Simulation summary

According to r2SCAN+rVV10, cubic GaPdRuZn (#216) has a unit cell volume of 215.9 Å³ and a number of atoms in the cell of 16.

According to r2SCAN+rVV10, KGe3P3 (Pbam) has a unit cell volume (28 atoms) of 689.6 Å³.